Calculated properties

V₈GeSi₈As₇ in P4mm; r2SCAN; magnetic moment: 0.00 μB/formula unit
KNi2Ga9 in P6/mmm; r2SCAN; magnetic moment: 0.00 μB/formula unit